DFT results

* PdIn (Pm3̄m), -2% biaxial strain parallel to (111): HSE06 lowest zone-centre optic mode frequency (negative when imaginary) 122.4 cm^-1